Calculated properties

compound  space group  functional  result
Co2(AsO4)Cl  P21/m  r2SCAN+U  rms displacement along one axis at 0 K (Co) 0.043 Å; rms displacement along one axis at 0 K (As) 0.035 Å; rms displacement along one axis at 0 K (O) 0.060 Å; rms displacement along one axis at 0 K (Cl) 0.053 Å
η-carbide CNi2W4  -  r2SCAN  rms displacement along one axis at 0 K (W) 0.027 Å; rms displacement along one axis at 0 K (Ni) 0.037 Å; rms displacement along one axis at 0 K (C) 0.049 Å
K2MnO11U3  R-3c  r2SCAN+U  rms displacement along one axis at 0 K (K) 0.059 Å; rms displacement along one axis at 0 K (Mn) 0.046 Å; rms displacement along one axis at 0 K (U) 0.026 Å; rms displacement along one axis at 0 K (O) 0.061 Å
Bi2IO4Tm  P4/mmm  r2SCAN  rms displacement along one axis at 0 K (Tm) 0.032 Å; rms displacement along one axis at 0 K (Bi) 0.030 Å; rms displacement along one axis at 0 K (O) 0.056 Å; rms displacement along one axis at 0 K (I) 0.044 Å
B2BaC2  I4/mcm  r2SCAN  rms displacement along one axis at 0 K (Ba) 0.036 Å; rms displacement along one axis at 0 K (B) 0.053 Å; rms displacement along one axis at 0 K (C) 0.056 Å
Ba2O10P2U  P-1  r2SCAN  rms displacement along one axis at 0 K (Ba) 0.040 Å; rms displacement along one axis at 0 K (U) 0.030 Å; rms displacement along one axis at 0 K (P) 0.043 Å; rms displacement along one axis at 0 K (O) 0.064 Å
NTa  I4_1md  r2SCAN  rms displacement along one axis at 0 K (Ta) 0.022 Å; rms displacement along one axis at 0 K (N) 0.047 Å
KLaS2  R-3m  r2SCAN+rVV10  rms displacement along one axis at 0 K (K) 0.061 Å; rms displacement along one axis at 0 K (La) 0.037 Å; rms displacement along one axis at 0 K (S) 0.055 Å
AlBa3BrS4  Pnma  r2SCAN+rVV10  rms displacement along one axis at 0 K (Ba) 0.041 Å; rms displacement along one axis at 0 K (Al) 0.050 Å; rms displacement along one axis at 0 K (S) 0.058 Å; rms displacement along one axis at 0 K (Br) 0.050 Å
MgPd2Sn  Fm-3m  r2SCAN  rms displacement along one axis at 0 K (Mg) 0.057 Å; rms displacement along one axis at 0 K (Pd) 0.045 Å; rms displacement along one axis at 0 K (Sn) 0.037 Å
AlPSZn  R3m  r2SCAN  rms displacement along one axis at 0 K (Zn) 0.047 Å; rms displacement along one axis at 0 K (Al) 0.051 Å; rms displacement along one axis at 0 K (P) 0.048 Å; rms displacement along one axis at 0 K (S) 0.049 Å
Bi5Fe2O12  C2/m  r2SCAN+U  rms displacement along one axis at 0 K (Bi) 0.031 Å; rms displacement along one axis at 0 K (Fe) 0.040 Å; rms displacement along one axis at 0 K (O) 0.061 Å